DFT results

Zr10Si3Sb3 (space group P-62m, #189) / r2SCAN meta-GGA / resistivity–mean free path product along the worst axis 50.3 ×10⁻¹⁶ Ω m²
Cr6Rh5Ir (space group Immm, #71) / r2SCAN meta-GGA / resistivity–mean free path product along the worst axis 9.17 ×10⁻¹⁶ Ω m²
SrCaCuSi3 (space group Fmmm) / r2SCAN meta-GGA / resistivity–mean free path product along the worst axis 113 ×10⁻¹⁶ Ω m²
Ti4In2BN (space group P-3m1, #164) / r2SCAN meta-GGA / resistivity–mean free path product along the worst axis 45.7 ×10⁻¹⁶ Ω m²
CaNi6Sb4 (space group P-6m2) / r2SCAN meta-GGA / resistivity–mean free path product along the worst axis 18.8 ×10⁻¹⁶ Ω m²
Sc3Mg3PdGe2 (space group P-62m, #189) / r2SCAN meta-GGA / resistivity–mean free path product along the worst axis 70.6 ×10⁻¹⁶ Ω m²
Mo3Cr5 (space group Cmmm, #65) / r2SCAN meta-GGA / resistivity–mean free path product along the worst axis 16.8 ×10⁻¹⁶ Ω m² / spin polarisation of the current 5 %
Ca2LaNi (space group Amm2, #38) / r2SCAN meta-GGA / resistivity–mean free path product along the worst axis 43.6 ×10⁻¹⁶ Ω m²